Computed values

At the r²SCAN level, LiTbCu2P2 (P-3m1) shows a bulk modulus of 94 GPa.

At the PBEsol level, TiCoB3 (Cmcm) shows a density of states within about 0.4 eV of the Fermi level of 0.297 states/eV per atom.

At the r²SCAN, with faces that a learned potential relaxed and DFT didn't level, K4Pt3Bi2 intermetallic (P-62m) (face: (0 0 1)) shows a formation energy of a 5 nm particle, from slabs that a learned potential relaxed and DFT didn't of -0.168 eV per atom.

At the r²SCAN level, La4Pt3Cu (Pmm2) shows a unscreened plasma energy of free electrons of 4.56 eV, a least unscreened plasma energy over polarisations of 3.76 eV, a lowest plasmon of 11.23 eV, a sunlight absorbed by an opaque piece of 44 %, a daylight through a 10 nm film of 36 % and a width of hyperbolic range of 0.00 eV.